formula; symmetry; method; result
TaNiAu; Imm2; DFT (r2SCAN); "Vzz(Ta) -8.98 ×10²¹ V/m²; Ta quadrupolar asymmetry parameter ηQ 0.15; magnitude of the Ta quadrupole coupling constant 688 MHz; highest ν_NQR(Ta) 147 MHz; Vzz(Ni) 1.83 ×10²¹ V/m²; Ni quadrupolar asymmetry parameter ηQ 0.89"
C9H13NOS2; P21/m; r²SCAN+rVV10; "Vzz(O) -15.4 ×10²¹ V/m²; O quadrupolar asymmetry parameter ηQ 0.06; magnitude of the O quadrupole coupling constant 9.56 MHz; highest ν_NQR(O) 2.87 MHz; Vzz(N) -5.76 ×10²¹ V/m²; N quadrupolar asymmetry parameter ηQ 0.20"